Simulation summary

Within r2SCAN, Zr5Zn (space group Cmmm) is found to have a L* (CIELAB colour) of 81, an a* (CIELAB colour) of 2, a CIE b* of 3 and a metric chroma C*_ab of 3.